Task: estimate the r²SCAN+U result for CuMn2CrO6 (P1).
Answer: field gradient Vzz (Cu) -18.6 ×10²¹ V/m², field gradient's asymmetry (Cu) 0.22, quadrupole coupling size (Cu) 98.8 MHz, highest NQR line (Cu) 49.8 MHz, field gradient Vzz (Cr) 1.01 ×10²¹ V/m² and field gradient's asymmetry (Cr) 0.95

Task: estimate the GGA-PBEsol result for CaPt3Ga4 (P4/mmm).
Answer: lowest optical phonon at the zone centre (negative if imaginary) 58.54 cm⁻¹, resistivity from phonons at 300 K (in the basal plane) 15.30 μΩ cm, resistivity from phonons at 300 K (along c) 21.89 μΩ cm, electron-phonon coupling constant λ 0.550 and electrons' mean free path at 300 K 6.888 nm

Task: estimate the r²SCAN result for RbTe (P-62m) (at 2 GPa).
Answer: hole mass (harmonic mean over directions) 1.198 m_e

As measured, Nb2O5 (phase not stated) has a band gap of 3.49 eV.
Task: estimate the HSE06 result for Nb2O5 (C2).
Answer: calculated band gap 3.28 eV

Task: estimate the r²SCAN result for NaIF4 (I4/mcm).
Answer: field gradient Vzz (Na) 0.66 ×10²¹ V/m², field gradient's asymmetry (Na) 0.00, quadrupole coupling size (Na) 1.66 MHz, highest NQR line (Na) 0.831 MHz, field gradient Vzz (I) -234 ×10²¹ V/m² and field gradient's asymmetry (I) 0.00

Task: estimate the r²SCAN+rVV10 result for cubic ScNi2(110) on top of orthorhombic PbZrO3(100).
Answer: shortest distance across 1.99 Å and interface dipole 1.41 eV

Task: estimate the r²SCAN+U result for Mn2IrO6 (Pnnm).
Answer: sizes of spin moments (with spin-orbit coupling, Mn) 2.90 μB, sizes of spin moments (with spin-orbit coupling, Ir) 0.53 μB and net spin moment (with spin-orbit coupling) 5.07 μB per formula unit

Q: What does r²SCAN+rVV10 give for YMoSbO7 (P2/c)?
A: The magnetic moment is 0.00 μB/atom.

Q: What does r²SCAN+U give for KSrVF6 (P-31c)?
A: The energy above hull is 70 meV/atom and the density is 3.12 g/cm³.

Q: What does r²SCAN+rVV10 give for Sr2OBr2 (Ibam)?
A: The energy above hull is 17 meV/atom, the cohesive energy is 4.64 eV/atom and the density is 4.34 g/cm³.

Q: What does r²SCAN+D3(BJ) give for ZrSb2O6F2 (P-3m1)?
A: The formation energy is -2.13 eV/atom.

Task: estimate the r²SCAN result for SrRhPtSi2 (I-4m2).
Answer: field gradient Vzz (Si) 1.40 ×10²¹ V/m² and field gradient's asymmetry (Si) 0.55

Q: What does GLLB-SC give for Ba2TiSnO6 (Fm-3m) (-2.25% biaxial strain in the (001) plane)?
A: The calculated band gap is 5.49 eV.

Q: What does r²SCAN give for PbPtF6 (R-3m)?
A: The nearest neighbours (Pt–F) is 1.94 Å and the nearest neighbours (Pb–F) is 2.72 Å.

Q: What does r²SCAN+rVV10 give for Ta3WSe8 (Cm)?
A: The elastic constant (C11) is 47.5 GPa, the elastic constant (C12) is 11.6 GPa, the elastic constant (C13) is 13.1 GPa, the elastic constant (C22) is 180 GPa, the elastic constant (C23) is 45.1 GPa and the elastic constant (C33) is 175 GPa.

Task: estimate the HSE06 result for a Sr2Ni(PO4)2(1 0 0) slab (P2_1/c) (terminated by SrO over O, from the bulk band edges).
Answer: surface electron affinity 1.16 eV

Task: estimate the rMS-RPBEl result for CaCu6Si2 (P4/mmm) (remark: doubtful: it includes the strain energy of another functional's geometry).
Answer: formation energy -0.16 eV/atom

Q: What does r²SCAN give for the (01-12) surface of In2Ti5N3 (R-3m) (ending in In over Ti, Ti, N and TiN)?
A: The tensile surface stress averaged over directions is 2.5 N/m.

Q: What does r²SCAN+rVV10 give for NaCaMgSbO (Pmmm)?
A: The magnetic moment is 0.00 μB/atom.

Task: estimate the r²SCAN+rVV10 and r²SCAN result for CuBe2GaTe4 (I-42m).
Answer: strongest Raman line 146 cm-1, strongest Raman line percent of area 32, strongest Raman line efficiency 3600 ×10⁻⁹ per cm per sr, total Raman efficiency 11000 ×10⁻⁹ per cm per sr and mean electronic permittivity 8.66

Task: estimate the r²SCAN+rVV10 result for BaSrAuBi (F-43m).
Answer: electron effective mass 0.16 m_e

Q: What does r²SCAN give for CaPd (Pnma)?
A: The shear modulus is 21.8 GPa, the Young's modulus is 57.5 GPa, the Poisson ratio is 0.32, the density is 5.25 g/cm³, the hydrostatic bulk modulus is 51.9 GPa and the universal anisotropy index is 0.78.

Task: estimate the r²SCAN+rVV10 with HSE06 band edges result for antisite Cu on the Ga sublattice (Cu_Ga) in CuGa2AsTe2 (I-4m2) (in the growth that favours it most) (remark: further charges may be stable).
Answer: formation energy with Fermi level at valence band top (charge 0) 0.68 eV, formation energy with Fermi level at valence band top (charge -1) 0.75 eV and formation energy with Fermi level at valence band top (charge -2) 1.09 eV

Q: What does r²SCAN give for La4Nd2O9 (P-3m1)?
A: The bulk modulus is 126 GPa.

Task: estimate the r²SCAN+rVV10 result for ordered Mg0.25Hg0.75Te (P-43m).
Answer: electrons per atom (filled shells, Hg 5d) 10, band centre from the valence band top (filled shells, Hg 5d) -6.79 eV, electrons per atom (filled shells, Te 5s) 1.9, band centre from the valence band top (filled shells, Te 5s) -11.05 eV, electrons per atom (filled shells, Te 5p) 5.0 and band centre from the valence band top (filled shells, Te 5p) -2.17 eV

Task: estimate the DD-RSH-CAM result for interstitial N in BN (F-43m).
Answer: emission width at 300 K (electron capture at charge 0) 0.80 eV

Task: estimate the HSE06 + spin-orbit coupling result for n-type conduction in LaBiS3 (P2_1/m).
Answer: Seebeck coefficient at 300 K (doping 1e+18 per cm³) -418 μV/K, Seebeck coefficient at 300 K (doping 1e+19 per cm³) -228 μV/K, Seebeck coefficient at 300 K (doping 1e+20 per cm³) -87 μV/K and Seebeck coefficient at 300 K (doping 1e+21 per cm³) -17 μV/K

Task: estimate the GGA-PBEsol result for rhombohedral perovskite LaCuO3 (+1.2% uniaxial strain along [11-20]).
Answer: lowest optical phonon at the zone centre (negative if imaginary) 89.33 cm⁻¹

Task: estimate the HISS result for LaCoGeP (P4/nmm).
Answer: calculated band gap 0.00 eV

Q: What does r²SCAN give for Mg2Pt2Ga (C2/c)?
A: The states at Fermi level with spin-orbit coupling is 0.23 per eV per atom.

Q: What does r²SCAN+rVV10 give for AgPbCl3 (Cm)?
A: The distance to the next valence band is 0.10 eV.

Task: estimate the r²SCAN+rVV10 result for Hf4BN3 (Pm-3m).
Answer: bulk modulus 255 GPa